Calculated properties

We ran the learned potential PET-MAD on ordered Sr0.5Ca0.5CO3 [R-3, no. 148] and found that its height above the crystal of the lowest other structure found, as a learned potential alone relaxes both is 0.0 meV per atom. When BaCu3Te3 [P4/nmm, no. 129] is calculated with the learned potential PET-MAD, the height above the crystal of the lowest other structure found, as a learned potential alone relaxes both is -95 meV per atom.